## PHF<sub>2</sub> (space group P2<sub>1</sub>2<sub>1</sub>2<sub>1</sub>)
rev-vdW-DF2 results
unit cell volume (Z = 4): 206.6 Å³

## NaCuC2 (space group P4/mmm)
r2SCAN meta-GGA results
conventional cell volume (Z = 1): 68.19 Å³
volume per atom: 17.05 Å³

## VNb<sub>2</sub>CN<sub>2</sub> (space group P-3m1)
MACE-MPA-0 (machine-learned potential) results
cell volume V (Z = 1): 61.92 Å³

## MgSiPBi (space group I2<sub>1</sub>2<sub>1</sub>2<sub>1</sub>)
GGA-PBEsol results
volume of the conventional unit cell (Z = 4): 411.1 Å³

## TaTiCo<sub>6</sub> (space group Cmmm)
PET-OMat-S (machine-learned potential) results
cell volume V (Z = 2): 191.1 Å³
volume per atom: 11.94 Å³

## BaTiS3 (space group P63/mmc)
PET-OMat-S (machine-learned potential) results
unit-cell volume: 233.8 Å³
number of atoms in the cell: 10

## Fe<sub>5</sub>Si (space group P-3m1)
GGA-PBEsol results
volume of the unit cell: 64.25 Å³
number of formula units Z: 1

## PbHfNSb (space group P3m1)
GGA-PBEsol results
volume of the unit cell (4 atoms): 93.22 Å³